A Li atom occupying a Zn lattice site paired with a N atom occupying an O lattice site in Ga1 In1 O4 Zn1 (space group P2/m) (an ordered alloy) was studied in r2SCAN, where its lowest energy found relative to the nearest pair (charge -2, 3.79 Å apart) equals -0.40 eV, its lowest energy found relative to the nearest pair (charge -2, 3.85 Å apart) equals -0.41 eV, its lowest energy found relative to the nearest pair (charge -2, 4.04 Å apart) equals -0.33 eV and its lowest energy found relative to the nearest pair (charge -2, 5.02 Å apart) equals -0.44 eV.